First-principles data

[GGA-PBEsol] KBa2BiO (space group P2/m, #10), S substituting for O (S_{O}), 1 in 6: substitutional energy = 1.79 eV
[r²SCAN] Pb/W: specific interface energy σ_int = 1.84 J/m², W_sep = 2.01 J/m²
[r2SCAN+rVV10] Ag2HgSnTe3S (space group Cm, #8), recoil-free γ-ray resonance absorption by tin-119: isomer shift at Sn nuclei (CaSnO3 or SnO2 standard) = 1.86 mm/s, Sn quadrupole splitting = -0.14 mm/s, Vzz at the Sn nucleus = 1.58 ×10²¹ V/m², asymmetry parameter of the electric field gradient at Sn = 0.80
[r2SCAN+rVV10] I-42d CdSnP2(100) covered by P4/nmm NdOCl(001): interfacial work of separation = 0.509 J/m², shortest interatomic distance across the interface = 3.09 Å, interfacial dipole = 0.229 eV
[r2SCAN shifted to the HSE06 gap] GdTiO3Cl (space group C2/m, #12): static refractive index n(0) = 2.03, electronic dielectric constant = 4.14, refractive index n (λ = 589 nm) = 2.08, birefringence in the long-wavelength limit = 0.048, birefringence (λ = 589 nm) = 0.054, Abbe coefficient = 31
[r2SCAN+U] Mg3Cr2Si3O12 (space group Ia-3d, #230): mean Mg on-site force constant = 86 N/m, mean Cr on-site force constant = 439 N/m, mean Si on-site force constant = 713 N/m, mean O on-site force constant = 304 N/m
[GGA-PBEsol] Cs2PbCl5Br (space group I4mm): bulk modulus B = 11 GPa
[r²SCAN] La2Ni5Cu12 (space group R-3m): net spin moment = 0.05 Bohr magnetons per atom
[r²SCAN] Cu3Zn3Ga (space group Cmmm, #65): spectral reflectance R(λ) at 450 nm = 54 %, spectral reflectance R(λ) at 550 nm = 66 %, spectral reflectance R(λ) at 633 nm = 76 %, spectral reflectance R(λ) at 650 nm = 79 %
[r2SCAN+U] Li4Ni3Co3Sn2O16 (space group Cm): θCW = 27 K
[r2SCAN+rVV10] CsTl2Br8 (space group C2/m): formation energy = -0.72 eV per atom
[r2SCAN+U] Na4Mn11O24 (space group C2/m, #12): calculated minimum vertical gap between the valence and conduction bands = 1.84 eV